First-principles data

La$_5$Te$_5$S [C2/m, #12] by r2SCAN+rVV10 -> V$_{zz}$ at the S nucleus 1.97 ×10²¹ V/m², S quadrupolar asymmetry parameter η$_Q$ 0.12, magnitude of C$_Q$(S) 3.31 MHz, highest S NQR frequency 1.66 MHz
Ag4Cu3Al [R3m], (11-20) surface, 7.0 Å film by r2SCAN+SOC -> DOS near E$_F$ (about ±0.2 eV) 0.264 states/eV per atom
KSrSb [F-43m] by rSCAN -> calculated smallest direct gap 1.773 eV
Mg$_2$V$_3$O$_8$ [C2/m, #12], 300 K by r2SCAN+U -> lattice thermal conductivity along the a axis 5.7 W/(m·K), b-direction phonon thermal conductivity k$_{ph}$ 6.5 W/(m·K), LTC along the c-axis 8.5 W/(m·K)
Ni$_3$Sn [P6$_3$/mmc, #194] by r2SCAN meta-GGA -> average Bader charge of Ni -0.18 e, average Bader charge of Sn 0.54 e
NaY2AgS4 [Imma] by r2SCAN meta-GGA -> electronic band gap at the r2SCAN level without SOC 2.08 eV
Ba2Mg(BO3)2 [R-3m], at 300 K by r2SCAN meta-GGA -> median free path ℓ of the phonons that carry heat 8.9 nm, median phonon group velocity (heat-carrying modes) 2.5 km/s, thermal-conductivity-weighted median phonon lifetime 3.5 ps
BaScO$_2$F [P4/mmm, #123] by r2SCAN meta-GGA -> m$_e$* in the ab plane 0.97 m_0, electron m* (∥ c) 0.80 m_0